Calculated properties

We ran HSE06+D3 on C15 Rh2Y and found that its cell volume V (Z = 8) is 399.4 Å³.
When YLuSi2O7 (space group C2) is calculated with MACE-MPA-0 (machine-learned potential), the cell volume V is 287.4 Å³ and the number of formula units Z is 2.
We ran r2SCAN+U on KNiFe(PO4)2 (space group P21/c) and found that its cell volume V (52 atoms) is 662.0 Å³ and its volume per atom is 12.73 Å³.
When hexagonal CuH (space group P63mc, No. 186) is calculated with SCAN, the cell volume V is 31.08 Å³, the number of formula units Z is 2 and the volume per atom is 7.770 Å³.
We ran GGA-PBEsol on hexagonal Ga3PdSr2 (space group P-6m2, No. 187) and found that its cell volume V (6 atoms) is 146.5 Å³.
We ran PET-OMat-S (machine-learned potential) on L12 Fe3Ge and found that its cell volume V (4 atoms) is 47.97 Å³.
We ran PET-OMat-S (machine-learned potential) on orthorhombic O4TaV (space group F222, No. 22) and found that its cell volume V is 306.8 Å³ and its number of atoms in the cell is 24.
We ran r²SCAN on orthorhombic Si2Th2Zn (space group Immm, No. 71) and found that its cell volume V is 222.4 Å³, its number of atoms in the cell is 10 and its volume per atom is 22.24 Å³.
We ran GGA-PBEsol on rhombohedral ordered ZnS0.5Se0.5 (space group R3m, No. 160) and found that its cell volume V (hexagonal axes) is 248.4 Å³ and its number of atoms in the cell is 12.
We ran r²SCAN on monoclinic Ca2O6TcTi (space group P21/c, No. 14) and found that its cell volume V (Z = 2) is 227.8 Å³.
When monoclinic Al2As3B4PSb2 (space group Cm, No. 8) is calculated with PET-OMAD-S (machine-learned potential), the cell volume V is 424.5 Å³ and the number of atoms in the cell is 24.
When rhombohedral GaLuO4Zn (space group R3m, No. 160) is calculated with r²SCAN, the cell volume V (hexagonal axes, Z = 3) is 250.9 Å³.
We ran r²SCAN on monoclinic LaO4Y (space group Cm, No. 8) and found that its cell volume V is 169.7 Å³ and its number of formula units Z is 2.
When trigonal Mg4NbO9Ta (space group P3c1, No. 158) is calculated with HSE, the cell volume V is 321.8 Å³ and the number of formula units Z is 2.
When triclinic Ga15NbSe40 (space group P1, No. 1) is calculated with r2SCAN+rVV10, the cell volume V (56 atoms) is 1438 Å³.
We ran SevenNet-l3i5 (machine-learned potential) on tetragonal InLu4Pd5 (space group P4/mmm, No. 123) and found that its cell volume V (10 atoms) is 199.9 Å³.